Simulation summary

According to GFN1-xTB (tight binding), Si3Ge2Sn in I-4m2, #119 has a volume of the unit cell (Z = 2) of 288.9 Å³.
According to r²SCANh, BaBiO2I in Cmcm, #63 has a unit cell volume (Z = 4) of 508.4 Å³.